Simulation summary

- orthorhombic Ti2Pd (space group Cmcm): DFT (r2SCAN) energy above hull 97 meV/atom, cohesive energy 4.85 eV/atom, states at Fermi level 0.80 per eV per atom, unenhanced Sommerfeld coefficient 5.64 mJ/(mol K²), density 6.95 g/cm³
- Pb2FeO5 (space group Cmcm): r2SCAN+U energy above hull 130 meV/atom, states at Fermi level 0.27 per eV per atom, unenhanced Sommerfeld coefficient 5.12 mJ/(mol K²), density 7.64 g/cm³, formation energy with spin-orbit coupling -1.109 eV/atom